UPdSb (space group P63/mmc) / DFT-PBEsol / magnetic moment per formula unit 2.52 μB
HfTa<sub>2</sub>C (space group No. 65) / r2SCAN+rVV10 / net magnetic moment 0.00 μB/formula unit
Ba<sub>2</sub>XeO<sub>6</sub> (space group No. 225) / DFT-r2SCAN / magnetic moment 0.00 μB/formula unit
Sr<sub>2</sub>BiFeO<sub>6</sub> (space group No. 12) / r2SCAN+U / magnetic moment 0.00 μB per formula unit
AgCrSeTe (space group No. 160) / DFT (LDA) (remark: another spin order may be lower) / total magnetic moment 3.00 μB per formula unit
pyrochlore bismuth pyrotitanate / r2SCAN+U / magnetic moment per formula unit 0.00 μB
BiGaO<sub>3</sub> (space group No. 26) / DFT-r2SCAN / net moment per formula unit 0.00 μB
antiperovskite rubidium auride oxide (space group No. 221) / DFT-r2SCAN / total magnetic moment per formula unit 0.00 μB
RbGaGe<sub>4</sub>Se<sub>10</sub> (space group No. 82) / r2SCAN+rVV10 / total magnetic moment 0.00 μB per formula unit
NiFe<sub>2</sub>Co (space group No. 139) / DFT-PBEsol / M<sub>tot</sub> per f.u. 7.06 μB
Ca<sub>5</sub>Ga<sub>6</sub>Te<sub>2</sub> (space group No. 166) / DFT-r2SCAN / total spin moment 0.00 μB/formula unit
Li<sub>2</sub>Hf<sub>3</sub>N<sub>4</sub> (space group No. 194) / DFT-r2SCAN / total magnetic moment per formula unit 0.00 μB